DFT results

Crystal, Space group, System, Functional, Remark, Result
Li₃Al(BO₃)₂, "P-1, #2", -, DFT (r2SCAN), -, elastic stiffness constant C45 -6.7 GPa; elastic stiffness constant C46 -0.3 GPa; elastic stiffness constant C56 -16.1 GPa
CuV6O15, P1, -, r2SCAN+U, -, elastic shear modulus 34.5 GPa; E-modulus 87.3 GPa; Poisson's ratio 0.26; density 3.80 g/cm3; inverse volume compressibility 38.7 GPa; universal anisotropy factor AU 4.1
γ-manganese sulfide, "P6₃mc, #186", -, DFT (r2SCAN), -, F_vib(50 K) 37 meV per atom; F_vib(100 K) 33 meV per atom; F_vib(200 K) 16 meV per atom; F_vib(298 K) -12 meV per atom; F_vib(600 K) -138 meV per atom; F_vib(1000 K) -363 meV per atom
VMnIrRh, Pmmm, -, N12, doubtful, DOS within ~0.2 eV of EF 0.877 states/eV per atom; mean magnitude of the group velocity on the Fermi surface 4.095 10⁵ m/s; spin polarization ratio near the Fermi energy -28.80 %; maximum atom-resolved spin moment 1.993 Bohr magnetons
cubic ZnGa₂O₄(100) on spinel ZnCr₂O₄(100), -, -, r2SCAN+rVV10 with HSE06 band edges, -, valence-band edge of ZnGa₂O₄ above that of ZnCr₂O₄ -1.30 eV; conduction-band edge of ZnGa₂O₄ above that of ZnCr₂O₄ -1.14 eV
La3Ag2Zn3, Cmcm, -, DFT (r2SCAN), -, ρλ along the worst axis 22.8 ×10⁻¹⁶ Ω m²
yttrium pyrogermanate (Y₂Ge₂O₇), "C2/m, #12", holes, r2SCAN + spin-orbit coupling, -, thermopower at room temperature for a doping level of 1e+18 cm⁻³ 712 μV/K; thermopower at room temperature for a doping level of 1e+19 cm⁻³ 514 μV/K; thermopower at room temperature for a doping level of 1e+20 cm⁻³ 319 μV/K; thermopower at room temperature for a doping level of 1e+21 cm⁻³ 147 μV/K
MgZrN₂, "R-3m, #166", "Zr_{Mg}, at the chemical potential limit most favorable to the defect", r2SCAN with HSE06 band edges, -, E_form at the VBM (q = +2) -3.72 eV; E_form at the VBM (q = +1) -1.69 eV; E_form at the VBM (q = 0) 0.35 eV
Tl₃La₂NpSe₆, "C2/m, #12", -, r2SCAN+rVV10, -, formation energy relative to the convex hull 0.0 meV per atom; cohesive energy of the solid 4.61 eV atom⁻¹; density 7.12 g/cm3; ΔEf with SOC -1.499 eV atom⁻¹
K₂Tl₃InBr₆, "C2/m, #12", -, r2SCAN+rVV10, -, conduction-band effective mass along b 0.30 m₀; electron effective mass along c 0.31 m₀; conduction-band effective mass along the bc-plane normal 1.4 m₀
CsRb₃Ag₂Bi₂, "Pm, #6", -, r2SCAN+rVV10, -, mh* (∥ b) 2.6 m₀; hole effective mass at 7° from [101] 2.7 m₀; hole effective mass at 12° from [10−1] 5.4 m₀
La3Pd7P4, C2/m, -, DFT (r2SCAN), -, La-5d N(EF) per eV per La atom 0.21; La-4f N(EF) per eV per La atom 0.039; Pd-4d N(EF) per eV per Pd atom 0.26; P-3p N(EF) per eV per P atom 0.34
Ca₃AuAl₃Si₂, "P-62m, #189", -, MACE-MPA-0 (machine-learned potential), without LO-TO splitting, highest optical phonon frequency at Γ 278 cm-1
cubic GaP(110) deposited on rhombohedral KLaO₂(10-14), -, -, r2SCAN+rVV10, -, work of separation (WoS) 0.635 J m⁻²; shortest distance across the interface 1.85 angstrom; interface dipole 1.99 eV
a-In₂O₃, -, "Gd_{In}, ⟨…⟩ over sites", hybrid DFT (HSE06), this method failed its lab check; a learned potential made the glass, transition level ε(+/0) measured from the VBM 0.68 eV; donor ionization energy (+/0) 1.44 eV
Y₂.₅Zr₂.₅Ge₃, "P6₃/mcm, #193", random mixed crystal, DFT (r2SCAN), -, "mixing energy 73.7 meV per atom; symmetric Margules parameter W 0.472 eV per shared site; total spin moment per atom 0.09 μB per atom; density 6.22 g/cm3; deviation from Vegard's law, (V − V_Vegard)/V_Vegard -0.6 %"
Ir2FeSi, P4/mmm, -, DFT (r2SCAN), -, 400–700 nm absorption cross section per volume of a sphere in water in the small-particle limit 13 μm²/μm³; 700–1350 nm absorption cross section per volume of a sphere in water in the small-particle limit 5.7 μm²/μm³
Na₂MnSnSe₄, "I-4, #82", -, r2SCAN+rVV10, -, enthalpy of formation -0.91 eV atom⁻¹
K₃SbSeS₃, "R3c, #161", T/K = 300, r2SCAN+rVV10, -, median MFP of heat-carrying phonons 2.0 nm; median phonon group velocity (heat-carrying modes) 1.3 km/s; median heat-carrier lifetime 1.6 ps
Gd₆H₂C₃O, "C2/m, #12", -, DFT (r2SCAN), -, oxygen site moment -0.05 Bohr magnetons
Ta₂RuPt, "P4/mmm, #123", -, DFT (r2SCAN), -, DOS at EF with SOC 0.72 per eV per atom; atomization energy per atom with SOC 7.08 eV atom⁻¹
Hf₆Al₃C₂N, "C2/m, #12", -, DFT (r2SCAN), -, density 10.16 g/cm3; mean nearest-neighbour distance 2.433 angstrom; unit-cell parameter a 5.608 angstrom; b 9.713 angstrom; c-axis lattice parameter 7.379 angstrom; interaxial angle β in the conventional cell 104.7 degrees
orthorhombic Pd₃Te₂(110) on a trigonal BaMg₂As₂(0001) substrate, -, -, r2SCAN+rVV10 with HSE06 band edges, this method failed a lab check: a barrier's change between two metals on one substrate, barrier height ΦBn 0.825 eV; barrier height ΦBp 0.748 eV
AgZnIn₂, "R-3m, #166", under biaxial strain of -1.2% in the (0001) plane, DFT-PBEsol, -, DOS within ~0.2 eV of EF 0.316 states/eV per atom; mean magnitude of the group velocity on the Fermi surface 9.493 10⁵ m/s; strain energy 1.473 meV per atom; average in-plane stress (σxx + σyy)/2 (tensile > 0) -1.154 GPa
Na₂PdH₄, "I4/mmm, #139", -, r2SCAN+rVV10, -, net magnetic moment μ 0.00 μB per atom
HgZrS₂, "P-1, #2", -, vdW-DF3-opt2, -, density 5.91 g/cm3; energy relative to the most stable decomposition products 24 meV per atom; D(EF) 0.23 per eV per atom
C7H4O3Pb, P21/c, -, r2SCAN+rVV10, -, in-plane conduction-band effective mass 2.6 m₀; density-of-states mass of conduction electrons 1.9 m₀; effective density of states at the conduction band edge at room temperature 6.4e+19 cm^-3; energy difference between the first and second conduction bands 0.02 eV; effective hole mass 3.5 m₀; mh* (∥ layers) 3.3 m₀
LiMgInBr₆, "P-31c, #163", -, r2SCAN+rVV10, -, mean net atomic charge of Li from Bader analysis 0.92 e; mean net atomic charge of Mg from Bader analysis 1.71 e; mean net atomic charge of In from Bader analysis 1.54 e; mean net atomic charge of Br from Bader analysis -0.70 e
K₂AgCuCl₅, "Cmc2₁, #36", -, r2SCAN+U+rVV10, -, enthalpy of formation -1.35 eV atom⁻¹
YCu2Al5, Immm, -, DFT (r2SCAN), -, mean atoms-in-molecules (AIM) basin volume for Y 16.7 Å^3; mean atoms-in-molecules (AIM) basin volume for Cu 26.9 Å^3; mean atoms-in-molecules (AIM) basin volume for Al 12.6 Å^3
ZrTiSi, "I4/mmm, #139", -, PBEsol+DMFT, -, maximum dynamically screened moment of a d shell in the paramagnetic state 0.301 Bohr magnetons; max. d-shell μ_inst 1.659 Bohr magnetons; effective mass enhancement 1.232
Ag4GaTe5, I4/m, -, r2SCAN+rVV10, -, R(450 nm) 39 %; R(550 nm) 36 %; R(633 nm) 40 %; R(650 nm) 44 %